First-principles data

| Compound | Symmetry | Theory | ΔH_f [eV/atom] |
|---|---|---|---|
| Ta4Ni5Sn5 | I-4 | r2SCAN | -0.24 |